Computed values

Within r²SCAN+U, $\mathrm{V_{Ca}}^{×}$ in CaNi$_{2}$O$_{4}$ in P2/c (Wyckoff 2e, x = 0, y = 0.14, z = 0.25, calcium-rich growth conditions) is found to have a change in total magnetization of -2 Bohr magnetons.

Within r²SCAN+U, $\mathrm{V_{Ca}}^{×}$ in CaTi$_{2}$O$_{4}$ in Cmcm (under calcium-rich conditions) is found to have a change in total magnetization of 0.0 Bohr magnetons.

Within DFT (r2SCAN), $\mathrm{V_{O}}^{×}$ in bismuth oxytelluride (Bi$_{2}$O$_{2}$Te) in I4/mmm (under oxygen-rich conditions) is found to have a change in total magnetization of 0.0 Bohr magnetons.

Within r²SCAN+U+rVV10, $\mathrm{V_{O}}^{×}$ in titanium(III) oxide chloride (TiOCl) in Pmmn (under oxygen-rich conditions) is found to have a change in total magnetization of 0.0 Bohr magnetons.

$\mathrm{V_{Ba}}^{×}$ in Ba$_{3}$Sn$_{2}$P$_{4}$ in P2$_{1}$/c (Wyckoff 4e, x = 0.26, y = 0.07, z = 0.51, barium-rich growth conditions) was studied in r²SCAN+rVV10, where its change in total magnetization equals 0.0 Bohr magnetons.

Within DFT (r2SCAN), $\mathrm{V_{Hf}}^{×}$ in baddeleyite-type hafnium(IV) oxide (under hafnium-rich conditions) is found to have a change in total magnetization of 0.0 Bohr magnetons.

$\mathrm{V_{Si}}^{×}$ in Ba$_{5}$Si$_{8}$O$_{21}$ in C2/c (Wyckoff site 8f, x = 0.19, y = 0.06, z = 0.6, Si-rich chemical potential) was studied in DFT (r2SCAN), where its change in total magnetization equals 0.0 Bohr magnetons.

$\mathrm{V_{O}}^{×}$ in Sr$_{2}$MoO$_{4}$ in Pbca (O-rich chemical potential, lattice site 8c, frac. coords. [-0.0, 0.66, 0.46]) was studied in r²SCAN+U, where its change in total magnetization equals 2 Bohr magnetons.